Calculated properties

Compound	Space group	Method	Magnetic moment [μB/formula unit]
intermetallic MgCrIr2	P4/mmm	r²SCAN	0.00